Simulation summary

formula, space group, case, method, remark, result
Zr5Ge3(0001), P6_3/mcm, -, RPBE, -, adsorption energy of H by RPBE -1.36 eV
In2ZnMg3P2N8, P1, -, r2SCAN, -, volume 11.8 Å³ per atom
FeLu6Sb2(10-10), P-62m, "Lu-terminated, with Sb beneath", r2SCAN, -, tensile surface stress averaged over directions 0.0 N/m
Ga12SrO19, P6_3mc, -, r2SCAN, -, hole mass (in the ab plane) 1.9 m_e
La3InGe, Fmmm, -, r2SCAN, -, log moment slope with log volume 5.10; hydrostatic bulk modulus 46.7 GPa
ZrPd5In4, P4/mmm, -, r2SCAN, -, plasma frequency 5.17 eV; rms Fermi velocity 6.93 ×10⁵ m/s; resistivity times mean free path 13.7 ×10⁻¹⁶ Ω m²; lowest plasma frequency 3.38 eV; highest plasma frequency 5.87 eV; resistivity times mean free path along best axis 11.1 ×10⁻¹⁶ Ω m²
GaMn3N, Pm-3m, -, r2SCAN, has imaginary modes; without LO-TO splitting, highest zone-center phonon frequency 584 cm⁻¹
GaIn2RuBa, P4/mmm, -, r2SCAN, -, "electrons per atom (filled shells, Ba 5p) 5.9; band centre from the Fermi level (filled shells, Ba 5p) -14.29 eV; electrons per atom (filled shells, Ru 4d) 7.5; band centre from the Fermi level (filled shells, Ru 4d) -2.57 eV; electrons per atom (filled shells, In 5s) 1.3; band centre from the Fermi level (filled shells, In 5s) -5.69 eV"